ZnCs₂O₂ (P2₁/c)
functional: r2SCAN
r2SCAN gap without the coupling: 2.23 eV

Fe₃OF₅ (P2₁)
functional: HSE06
calculated least direct gap: 1.95 eV

OsSbTe (P2₁/c), 189Os nuclear gamma resonance (NGR) spectrum
functional: r2SCAN
isomer shift against a source of ¹⁸⁹Ir (Os): 0.91 mm/s

IrCoBiO₆ (P4₂nm), at 300 K
functional: r²SCAN+U
frequency below which heat is carried in 100 nm grains (50%): 77 cm-1
frequency below which heat is carried in 100 nm grains (90%): 172 cm-1

CuPdNbTi (P4mm)
functional: r2SCAN
states at the Fermi level: 0.63 per eV per atom

film of monoclinic TaSb₂(001) on monoclinic Lu₂WO₆(001)
functional: r²SCAN+rVV10
shortest distance across: 1.92 Å
interface dipole: 0.205 eV

MgHf2Rh4Zn (R-3m)
functional: r2SCAN
volume: 15.5 Å³/atom

Zn₄Cu₂Sr₉O₁₄ (C2/m), n-type carriers
functional: r²SCAN+SOC
Seebeck coefficient at 900 K (doping 1e+18 per cm³): -574 μV/K
Seebeck coefficient at 900 K (doping 1e+19 per cm³): -376 μV/K
Seebeck coefficient at 900 K (doping 1e+20 per cm³): -183 μV/K

TiAlLaO₅ (C2/c), -3% biaxial strain in the (001) plane
functional: HSE06
longest distance from La to its first shell of neighbours: 2.576 Å
strain normal to the (001) plane: 1.970 %

SnPbCu₂SeTe₃ (Ama2)
functional: r2SCAN
hole mass (harmonic mean over directions): 0.582 m_e

Pt₄Y₃Ge₂ (C2/m)
functional: r2SCAN
interband ε2 (0.5 eV): 63
interband ε2 (0.75 eV): 52
interband ε2 (1 eV): 38
interband ε2 (1.25 eV): 32
interband ε2 (1.5 eV): 20
interband ε2 (2 eV): 11

MnPuGe (P6₃/mmc)
functional: r2SCAN
sizes of spin moments (with spin-orbit coupling, Pu): 4.74 μB
sizes of spin moments (with spin-orbit coupling, Mn): 3.78 μB
net spin moment (with spin-orbit coupling): 1.24 μB per formula unit

GaOsSr₂ (R3m)
functional: r2SCAN
phonon-limited resistivity at 300 K: 23.9 μΩ cm

ZnY₈As₃Te₄ (R-3m)
functional: r²SCAN+rVV10
resistivity times mean free path along worst axis: 46.5 ×10⁻¹⁶ Ω m²

SnZn₃Sb₃ (R-3)
functional: r²SCAN+rVV10
plasma frequency: 3.22 eV
rms Fermi velocity: 5.92 ×10⁵ m/s
resistivity times mean free path: 30.6 ×10⁻¹⁶ Ω m²
lowest plasma frequency: 2.38 eV
highest plasma frequency: 3.57 eV
resistivity times mean free path along best axis: 25.7 ×10⁻¹⁶ Ω m²

hexagonal Cr₂AlC(0001)/tetragonal SnO(001)
functional: r²SCAN+rVV10 with HSE06 band edges
remark: this method failed a lab check: a barrier's change between two metals on one substrate
electron barrier: -0.0634 eV
hole barrier: 0.306 eV

MnTlRbSe₂ (C2/m)
functional: r²SCAN+rVV10
sizes of spin moments (with spin-orbit coupling, Mn): 4.17 μB

C₁₂H₄At₄Se₂S₄ (P-1)
functional: r²SCAN+rVV10
density of states within about 0.4 eV of the Fermi level: 0.225 states/eV per atom

La₃CaSb₄ (Pm-3m)
functional: r²SCAN+rVV10
interband ε2 (3 eV): 11
interband ε2 (5 eV): 8.3

Pd6Cu5Si (Cmmm)
functional: r2SCAN
reflectance (450 nm): 52 %
reflectance (550 nm): 60 %
reflectance (633 nm): 64 %
reflectance (650 nm): 65 %

Tb₂CeCs₂Se₆ (C2/m)
functional: r²SCAN+rVV10
remark: 4f levels left out
energy above hull: 23 meV/atom
density: 5.19 g/cm³

Pb₂K₂RbF₇ (C2/m)
functional: r2SCAN
electron mass (at 4° from c): 0.57 m_e
electron mass (along b): 0.95 m_e
electron mass (at 4° from the normal to the bc plane): 1.0 m_e

Np₂MnCuO₈ (Cmmm)
functional: r2SCAN
nearest neighbours (Mn–O): 1.85 Å
nearest neighbours (Cu–O): 1.88 Å
nearest neighbours (Np–O): 1.96 Å

(YₓIn₁₋ₓ)₂O₃ (x = 0.625) (Ia-3), substitutionally disordered alloy
functional: HSE06
calculated band gap with spin-orbit coupling: 4.17 eV
calculated least direct gap: 4.28 eV
calculated gap bowing: 1.71 eV

Na3TeF (Pm-3m)
functional: r²SCAN+rVV10
bulk modulus: 35 GPa

CaF2 (Fm-3m), vacancy of F next to interstitial H
functional: r2SCAN
metastable transition level above valence band (+2/+1): 4.63 eV

film of hexagonal C(0001) on monoclinic Y₂SiO₅(20-1)
functional: r²SCAN+rVV10
remark: this method failed a lab check: work of separation
work of separation: 0.345 J/m²

ZnSr₃Si₂ (P2₁/c)
functional: r²SCAN shifted to the HSE06 gap
refractive index at long wavelengths: 3.40
electronic permittivity: 11.5
refractive index at 589 nm: 3.57
birefringence at long wavelengths: 0.591
birefringence at 589 nm: 0.258
onset of direct absorption at 1 per μm: 1.11 eV

interface between VIr and ZnO(000-1)
functional: r²SCAN with HSE06 band edges
remark: this method failed its lab check
electron barrier: 0.18 eV
hole barrier: 2.32 eV

LaPaN2Te (I4mm)
functional: r2SCAN
distance to the next valence band: 0.00 eV

BaCaZr2O6 (I4mm)
functional: HSE06
calculated band gap: 4.87 eV

(11-20) cesium nickel chloride surface (P6₃/mmc), outermost layer half a plane of CsNiCl, subsurface Cl
functional: r²SCAN+U+rVV10
outer atoms move out from slab middle (Cs): -0.20 Å
outer atoms move out from slab middle (Cl): 0.52 Å
outer atoms move out from slab middle (Ni): -0.48 Å